Computed values

Task: estimate the DFT-r2SCAN result for monoclinic FeRh2Se4 (space group C2/m) (T/K = 600).
Answer: size of cubic forces relative to harmonic forces in per cent for classical thermal motion 27, four-phonon scattering as a percentage of all scattering of heat-carrying phonons 16 and tunnelling contribution as a percentage of thermal conductivity 15

Task: estimate the HSE06+D3(BJ) result for triclinic HgGaBr4 (space group P-1) (remark: doubtful: it includes the strain energy of another functional's geometry).
Answer: ΔH_f -0.98 eV per atom

Task: estimate the DFT-r2SCAN result for monoclinic CoGe2 (space group C2/m).
Answer: resistivity–mean free path product along the worst axis 30.6 ×10⁻¹⁶ Ω m²

Task: estimate the Stillinger-Weber (force field) result for rhombohedral CdZn3S3Se (space group R3m).
Answer: softest optical mode frequency at q = 0 (negative if unstable) 124.8 cm⁻¹